First-principles data

According to r2SCAN meta-GGA, Nb6Mn6BeSi3As2 (P-6) has a bulk elastic modulus of 157 GPa.

At the r2SCAN meta-GGA level, cubic MgCu2Ga (Fm-3m, no. 225) shows a bulk elastic modulus of 104 GPa.

According to r2SCAN+rVV10, La6GeSb5 (C2/m) has a bulk elastic modulus of 57 GPa.

At the r2SCAN meta-GGA level, rhombohedral HfTi2Fe9 (R-3m, no. 166) shows a bulk elastic modulus of 158 GPa.

At the r2SCAN+rVV10 level, Sn6Se5S (C2/m) shows a bulk elastic modulus of 56 GPa.

According to GGA-PBEsol, YIn2GaN4 (P-42m) has a bulk elastic modulus of 138 GPa.

At the r2SCAN+rVV10 level, rhombohedral Ca6N2Te3 (R-3c, no. 167) shows a bulk elastic modulus of 52 GPa.

According to PET-MAD-S 1.6 (machine-learned potential), monoclinic Nb2Pt2Ag3Pd5 (Cm, no. 8) has a bulk elastic modulus of 155 GPa.